DFT results

[DFT-r2SCAN] KNaCu₂Te₂ (P3̄m1): unit cell volume (6 atoms) = 156.5 Å³
[PBE+U] NaTlMnO₂ (P2₁/c): unit cell volume = 326.4 Å³, number of formula units Z = 4, volume per atom = 16.32 Å³
[DFT (LDA)] SnP (I4mm): unit cell volume (Z = 2) = 84.83 Å³
[DFT-PBEsol] Ag3AsSe3 (R3c): unit cell volume (hexagonal axes) = 934.1 Å³, number of atoms in the cell = 42